First-principles data

formula  space group  case  method  electron work function [eV]
YScSe2  R3m  (11-20) surface, 3.8 Å film  r2SCAN meta-GGA  3.66
FeSi-type ruthenium monosilicide  P2_13  (111) surface, Si termination above 3 Ru  r2SCAN meta-GGA  5.00